crystal, space group, method, site-resolved spin magnetic moment of Ce [μB]
CeNi2Al3, #191, vdW-DF2, 0.00